Compound & Space group & Method & Long-wavelength limit of the optical refractive index n∞ & High-frequency relative permittivity & Real part of the complex refractive index at 589 nm & Zero-frequency electronic birefringence Δn(0) & Δn(589 nm) & Threshold energy for direct absorption of 1 per micrometer [eV] \\
\hline
Cu₃Rb₃P₂ & R3̄m & r²SCAN+rVV10 shifted to the HSE06 gap & 2.53 & 6.41 & 3.00 & 0.179 & 0.444 & 2.38 \\
BaSrAuN & Cmcm & r²SCAN shifted to the HSE06 gap + SOC & 4.47 & 20.0 & 2.72 & 1.218 & 1.242 & 0.22 \\